Simulation summary

Compound & Space group & System & Theory & Remark & Cleavage energy [J m-2] \\
\hline
Se10Sn4V & C2/m & atomically thin sheet, 2 layers & rVV10 & doubtful: the cells may differ in a second way, such as a distortion that only some of them made, so their differences needn't come from the stated change & 0.37 \\